crystal	space group	case	theory	remark	result
Sr$_3$Ge$_2$N$_2$	P2$_1$/m	electron transport	r2SCAN+SOC	The undoped crystal's own electrons and holes change the coefficient by 10 μV/K or more up to 10²¹ per cm³ at 300 K, up to 10²¹ at 600 K and up to 10²¹ at 900 K, and the second set's often at heavier doping and lower temperature too. Those values hang on the overlap, and on giving electrons and holes the same relaxation time. r2SCAN can close a real gap. HSE06 gives these bands no gap	thermoelectric power at 300 K and a carrier density of 1e+18 cm⁻³ -3 μV/K; thermoelectric power at 300 K and a carrier density of 1e+19 cm⁻³ -3 μV/K; thermoelectric power at 300 K and a carrier density of 1e+20 cm⁻³ -3 μV/K; thermoelectric power at 300 K and a carrier density of 1e+21 cm⁻³ -2 μV/K
Al7 Cu16 In8 Re1 S32	P-4	-	HSE06	-	volume 20.1 Å³ per atom
barium palladium selenide BaPdSe$_2$	Cmcm	T/K = 300	r2SCAN+rVV10	-	frequency below which phonons contribute 50% of κ$_L$ in 100 nm grains 50 cm^-1; frequency below which phonons contribute 90% of κ$_L$ in 100 nm grains 162 cm^-1
Na$_2$BaOTe	P4/mmm	-	r2SCAN+rVV10 shifted to the HSE06 gap	-	long-wavelength index of refraction 2.08; ε$_∞$ 4.34; optical constant n at 589 nm 2.18; optical birefringence (λ → ∞) 0.034; refractive-index anisotropy at 589 nm 0.057; threshold energy for direct absorption of 1 per micrometer 3.12 eV
Fe2TcBr8	C2/m	-	r2SCAN+U+rVV10	-	effective mass of electrons at an angle of 6° to the crystallographic c axis 6.8 m₀; effective mass of electrons along the crystallographic b axis 13 m₀
manganese aluminum silicide MnAlSi	I4/mmm	-	r²SCAN	-	volume 13.4 Å³ per atom
Pt12Zn3Al	P4/mmm	-	r²SCAN	metallic, and in good metals electrons carry most of the heat	K/G 2.91; longitudinal elastic wave velocity (v$_l$) 4.39 km/s; S-wave velocity V$_S$ 2.13 km/s; v$_m$ 2.40 km/s; characteristic Debye temperature Θ 291 K; amorphous limit of the lattice thermal conductivity 0.80 W/m-K
Sc$_5$MgZn$_4$ intermetallic	P4/mmm	-	r²SCAN	-	Bader volume averaged over Sc sites 13.3 Å^3; Bader volume averaged over Mg sites 23.8 Å^3; Bader volume averaged over Zn sites 26.0 Å^3
barium calcium iron oxide Ba$_3$CaFe$_2$O$_9$	P6$_3$/mmc	-	r2SCAN+U	-	one-dimensional r.m.s. amplitude of vibration of barium atoms at 0 K 0.038 angstrom; one-dimensional r.m.s. amplitude of vibration of calcium atoms at 0 K 0.042 angstrom; one-dimensional r.m.s. amplitude of vibration of iron atoms at 0 K 0.035 angstrom; one-dimensional r.m.s. amplitude of vibration of oxygen atoms at 0 K 0.060 angstrom
cesium lanthanum hafnium selenide Cs$_2$La$_2$HfSe$_6$	C2/m	-	HSE06	-	calculated minimum vertical gap between the valence and conduction bands 2.83 eV; calculated electronic band gap E$_g$ with SOC included 2.50 eV; calculated minimum vertical band gap in the presence of SOC 2.81 eV
Sc$_3$Au$_4$Al$_7$ intermetallic	C2/m	-	r²SCAN	-	(ρλ)_max (worst transport axis) 43.3 ×10⁻¹⁶ Ω m²
Ti4S5	I4/m	-	GFN1-xTB (tight binding)	-	frequency of the lowest Γ-point optical mode (negative values denote imaginary frequencies) -26.04 cm^-1
gold scandium tin telluride AuScSnTe$_3$	Cmcm	-	r2SCAN+rVV10	-	(ρλ)_max (worst transport axis) 188 ×10⁻¹⁶ Ω m²
HfSiNO glass (atomic ratio Hf:Si:N:O = 18.2:18.2:18.2:45.5)	-	fluorine atom occupying a nitrogen site (F$_{N}$)	HSE06	this method missed its lab check in oxides; a learned potential made the glass; only 3 of 6 sites gave a value	site-to-site standard deviation of the vertical transition level (+1 → +2) relative to the valence band maximum 1.03 eV; site-to-site standard deviation of the vertical transition level (-1 → 0) relative to the valence band maximum 0.25 eV
M-erbium orthotantalate	-	T/K = 600	r²SCAN	-	cubic anharmonicity of the forces at classical thermal amplitudes as a percentage of the harmonic term 20; percent of heat-carrying phonon scattering due to four-phonon processes 10; Wigner coherence term as a percentage of total κ$_L$ 18
CGaTi$_2$V	P4/mmm	-	r²SCAN	-	interband ε$_2$ at 3 eV 17; interband ε$_2$ at 5 eV 11
Hf-Al-O-N glass (cation ratio Hf:Al = 71:29, N/(N+O) = 0.3)	-	-	r2SCAN+rVV10	a learned potential made the glass	vibrational specific heat (harmonic, T = 500 K) 0.358 J/(g K); vibrational specific heat (harmonic, T = 600 K) 0.371 J/(g K)
strontium indium rhodium oxide Sr$_3$InRhO$_6$	R$\bar{3}$c	-	r²SCAN	-	electron Fröhlich parameter α$_e$ 1.60; polaron binding energy E$_{pol}$ (electron) 84 meV; polaron mass for electrons 0.60 m₀; hole Fröhlich parameter α$_h$ 4.20; polaron binding energy for holes 228 meV
In2GaP3	I-4m2	-	HSE06	-	calculated band gap E$_g$ 1.59 eV
TcIBr$_3$	Cc	-	r2SCAN+rVV10 shifted to the HSE06 gap	-	calculated onset–gap separation (E$_{onset}$ − E$_{gap}$) 0.04 eV; threshold energy for direct absorption of 10 per micrometer 1.96 eV; α$_{direct}$ at λ = 589 nm 15 per μm; theoretical maximum power conversion efficiency of a 0.5 μm thick solar cell from direct absorption 25.3 %
europium ruthenium germanide EuRuGe	P4/nmm	-	r²SCAN	-	CIE 1976 lightness 71; CIELAB a* (+ red, − green) 4; b* (CIELAB color) -1; C* (CIELAB color) 4
cesium calcium cobalt chloride Cs$_2$CaCoCl$_6$	Fm$\bar{3}$m	-	r2SCAN+U+rVV10	-	net magnetic moment μ 0.00 Bohr magnetons per atom
zirconium titanium selenide ZrTiSe$_4$	P2/m	-	HSE06+SOC	-	carrier concentration n = p in the undoped material at 300 K 1.1e+17 cm⁻³; carrier concentration n = p in the undoped material at 600 K 4.2e+18 cm⁻³; carrier concentration n = p in the undoped material at 900 K 2.2e+19 cm⁻³
Na$_3$MgHP$_2$O$_8$	P$\bar{1}$	p-type carriers	r2SCAN+SOC	-	(S²σ/τ)_max at T = 300 K 15 ×10¹⁰ W/(m K² s); (S²σ/τ)_max at T = 600 K 26 ×10¹⁰ W/(m K² s); (S²σ/τ)_max at T = 900 K 30 ×10¹⁰ W/(m K² s)
TiSiO$_4$ (titanium orthosilicate)	Pmc2$_1$	-	r²SCAN	-	calculated minimum direct band gap 2.694 eV
BaTeO2(SO4)	P212121	-	r²SCAN	-	net magnetic moment μ 0.00 Bohr magnetons per atom
cesium palladium antimonide CsPd$_2$Sb	P6$_3$/mmc	-	r2SCAN+rVV10	-	intermediate-to-maximum principal plasma frequency ratio 1; flat-surface solar absorptance 51 %; luminous transmittance in daylight (10 nm film) 60 %; −ε$_1$/ε$_2$ at 633 nm 0.00; reflectivity at 633 nm 40 %; polarised reflectance contrast ΔR at 633 nm 25 points
niobium gallium phosphide Nb$_2$GaP	R$\bar{3}$m	-	HSE06	without LO-TO splitting	maximum zone-center phonon frequency (no LO-TO splitting) 435 cm^-1
KLi4NbO5	P-1	-	r²SCAN	-	one-dimensional r.m.s. amplitude of vibration of potassium atoms at 0 K 0.063 angstrom; one-dimensional r.m.s. amplitude of vibration of lithium atoms at 0 K 0.077 angstrom; one-dimensional r.m.s. amplitude of vibration of niobium atoms at 0 K 0.033 angstrom; one-dimensional r.m.s. amplitude of vibration of oxygen atoms at 0 K 0.058 angstrom
calcium gold germanide Ca$_4$Au$_5$Ge$_3$	Pm	-	r2SCAN+rVV10	-	net magnetic moment μ 0.00 Bohr magnetons per atom
NiICl	C2/m	-	r2SCAN+U+rVV10	-	Ni spin moment magnitude (with SOC) 1.58 μB; I spin moment magnitude (with SOC) 0.16 μB
rubidium lead tin bromide RbPbSnBr$_5$	C2/c	-	r2SCAN+rVV10	-	zz component of the Sn electric-field-gradient tensor in its principal axis system -5.88 ×10²¹ V/m²; EFG asymmetry (Sn) 0.85